DFT results

- La2Zn6Ge3 (P-62m, no. 189): PBE cell volume (Z = 1) 215.7 Å³